Q: What does PBEsol+U give for Sr3Cu2Fe2O5Se2 in I4/mmm (remark: other calculations of this phase find no net moment)?
A: The magnetic moment is 9.98 μB/formula unit.

Q: What does r²SCAN give for Ba2Cu3F12 in P-1?
A: The magnetic moment is 0.00 μB/formula unit.

Q: What does r²SCAN give for MnFeGe2 in P21?
A: The magnetic moment is 4.31 μB/formula unit.

Q: What does OFR2 give for Zr5Cr in P4/mmm (remark: other calculations of this phase find no net moment)?
A: The magnetic moment is 2.36 μB/formula unit.

Task: estimate the r²SCAN result for AlNbO4 in I41md.
Answer: magnetic moment 0.00 μB/formula unit

Task: estimate the r²SCAN result for Sr3Sb4O12 in Im-3m.
Answer: magnetic moment 0.00 μB/formula unit

Task: estimate the r²SCAN result for Rb6Si10O23 in Amm2.
Answer: magnetic moment 0.00 μB/formula unit

Q: What does r²SCAN+rVV10 give for La2MnGaO6 in P21/c?
A: The magnetic moment is 0.00 μB/formula unit.

Task: estimate the r²SCAN+rVV10 result for Sr2AsCl in R-3m.
Answer: magnetic moment 0.00 μB/formula unit

Q: What does r²SCAN+rVV10 give for Li2SiCl6 in P-31m?
A: The magnetic moment is 0.00 μB/formula unit.

Q: What does r²SCAN give for SiO2 in R-3c?
A: The magnetic moment is 0.00 μB/formula unit.

Task: estimate the r²SCAN+U result for double perovskite Sr2MnUO6.
Answer: magnetic moment 5.0 μB/formula unit

Q: What does r²SCAN give for Sr2IrIn2As3 in P-6m2?
A: The magnetic moment is 0.00 μB/formula unit.

Task: estimate the r²SCAN result for PrAcAl2O6 in R32 (remark: 4f moments left out).
Answer: magnetic moment 0.00 μB/formula unit

Task: estimate the r²SCAN+U+rVV10 result for A-site-ordered perovskite NdCu3Fe4O12 (remark: 4f moments left out).
Answer: magnetic moment 0.00 μB/formula unit

Q: What does LDA give for Co2MnPd in P4/nmm (remark: another spin order may be lower)?
A: The magnetic moment is 4.87 μB/formula unit.